r²SCAN+rVV10 predicts that Hg3SeS2 (Cc) has an incompressibility of 59 GPa. r²SCAN+rVV10 gives CHf2Se MAX phase an incompressibility of 173 GPa. r2SCAN predicts that CMn2Zn (P63/mmc, hexagonal) has an incompressibility of 141 GPa. r²SCAN+rVV10 gives Ca4SiTe2 (I-42d, tetragonal) an incompressibility of 41 GPa. r²SCAN+U gives NbO6Sr2Ti (P4/mmm, tetragonal) an incompressibility of 187 GPa. r²SCAN+U gives CaMn2O14P4 (P1, triclinic) an incompressibility of 49 GPa. PBEsol gives Pd3Rh (Cmmm, orthorhombic) an incompressibility of 226 GPa. PBEsol gives Al6C6CaMg2 (P-31m, trigonal) an incompressibility of 134 GPa.